monocalcium silicate (space group P2₁/m, #11) | r²SCAN | unit cell volume: 393.0 Å³ | number of formula units Z: 6
Sr₂SnWO₆ (space group P6̄2c, #190) | r²SCAN | unit cell volume (40 atoms): 526.0 Å³ | volume per atom: 13.15 Å³